Formula & Symmetry & Theory & Result \\
\hline
SnY6As2S3 & #12 & r²SCAN & band centre from the Fermi level (filled shells, As 4s) -11.33 eV; electrons per atom (filled shells, As 4p) 4.0; band centre from the Fermi level (filled shells, As 4p) -3.21 eV; electrons per atom (filled shells, S 3p) 4.7; band centre from the Fermi level (filled shells, S 3p) -5.15 eV \\
famatinite Cu3SbS4 & I-42m & r²SCAN & band centre from the Fermi level (filled shells, S 3p) -4.41 eV \\
Sc2CSb & #166 & r²SCAN & band centre from the Fermi level (filled shells, Sb 5p) -3.15 eV \\
Th3P4-type U3Sb4 & - & r2SCAN+rVV10 & band centre from the Fermi level (filled shells, Sb 5p) -2.43 eV \\
La6SnAs2Se3 & C2/m & r2SCAN+rVV10 & band centre from the Fermi level (filled shells, Se 4p) -4.12 eV \\
TiUBa2Te7 & #62 & r2SCAN+rVV10 & band centre from the Fermi level (filled shells, Ti 3d) -2.32 eV; electrons per atom (filled shells, Te 5s) 1.8; band centre from the Fermi level (filled shells, Te 5s) -10.99 eV; electrons per atom (filled shells, Te 5p) 4.6; band centre from the Fermi level (filled shells, Te 5p) -2.58 eV \\
La6AgTe8 & R-3 & r2SCAN+rVV10 & band centre from the Fermi level (filled shells, Te 5s) -11.85 eV; electrons per atom (filled shells, Te 5p) 4.5; band centre from the Fermi level (filled shells, Te 5p) -3.49 eV \\
NiUSb2 & #129 & r²SCAN & band centre from the Fermi level (filled shells, Sb 5s) -9.74 eV; electrons per atom (filled shells, Sb 5p) 3.3; band centre from the Fermi level (filled shells, Sb 5p) -3.33 eV \\
YbCuSb2 & P4/nmm & r²SCAN & band centre from the Fermi level (filled shells, Sb 5s) -9.43 eV; electrons per atom (filled shells, Sb 5p) 3.5; band centre from the Fermi level (filled shells, Sb 5p) -2.99 eV \\
Y4BiAs2Te & P2/m & r2SCAN+rVV10 & band centre from the Fermi level (filled shells, Te 5p) -4.09 eV \\
BiGa2Pt2 & #139 & r²SCAN & band centre from the Fermi level (filled shells, Bi 6s) -10.73 eV; electrons per atom (filled shells, Bi 6p) 3.0; band centre from the Fermi level (filled shells, Bi 6p) -3.36 eV \\
In4Ca5Sb5 & #104 & r2SCAN+rVV10 & band centre from the Fermi level (filled shells, Sb 5p) -1.90 eV \\
TlCu6S4 & I4/mmm & r²SCAN & band centre from the Fermi level (filled shells, S 3p) -4.43 eV \\
La6SiSb2Se3 & #12 & r2SCAN+rVV10 & band centre from the Fermi level (filled shells, Sb 5s) -9.12 eV; electrons per atom (filled shells, Sb 5p) 3.7; band centre from the Fermi level (filled shells, Sb 5p) -2.26 eV; electrons per atom (filled shells, Se 4p) 4.5; band centre from the Fermi level (filled shells, Se 4p) -4.08 eV \\
Bi3La6TeSe2 & #12 & r2SCAN+rVV10 & band centre from the Fermi level (filled shells, Se 4p) -4.32 eV \\
CoFeLaP2 & #119 & r²SCAN & band centre from the Fermi level (filled shells, Co 3d) -2.39 eV; electrons per atom (filled shells, P 3p) 3.6; band centre from the Fermi level (filled shells, P 3p) -4.56 eV \\
MnCuBi2Se5 & #36 & r2SCAN+rVV10 & band centre from the Fermi level (filled shells, Mn 3d) -3.26 eV; electrons per atom (filled shells, Se 4p) 4.6; band centre from the Fermi level (filled shells, Se 4p) -2.95 eV \\
Bi2In2Ca & #139 & r2SCAN+rVV10 & band centre from the Fermi level (filled shells, Bi 6p) -2.11 eV \\
La6Ge2AsTe3 & #12 & r2SCAN+rVV10 & band centre from the Fermi level (filled shells, Te 5s) -11.70 eV; electrons per atom (filled shells, Te 5p) 4.5; band centre from the Fermi level (filled shells, Te 5p) -3.44 eV \\
La6SbAs2S3 & #12 & r2SCAN+rVV10 & band centre from the Fermi level (filled shells, Sb 5p) -2.29 eV; electrons per atom (filled shells, As 4s) 1.5; band centre from the Fermi level (filled shells, As 4s) -10.49 eV; electrons per atom (filled shells, As 4p) 3.7; band centre from the Fermi level (filled shells, As 4p) -2.53 eV; electrons per atom (filled shells, S 3p) 4.6 \\
La6PSe2S3 & #12 & r2SCAN+rVV10 & band centre from the Fermi level (filled shells, Se 4p) -4.32 eV; electrons per atom (filled shells, S 3p) 4.5; band centre from the Fermi level (filled shells, S 3p) -4.66 eV \\
Hf3C2As & #194 & r²SCAN & band centre from the Fermi level (filled shells, As 4p) -3.28 eV \\
Ga2Ba5As & #140 & r²SCAN & band centre from the Fermi level (filled shells, As 4s) -10.03 eV; electrons per atom (filled shells, As 4p) 4.9; band centre from the Fermi level (filled shells, As 4p) -2.09 eV \\
BiTl3Cs2 & #15 & r²SCAN & band centre from the Fermi level (filled shells, Bi 6s) -10.18 eV; electrons per atom (filled shells, Bi 6p) 3.5; band centre from the Fermi level (filled shells, Bi 6p) -1.54 eV \\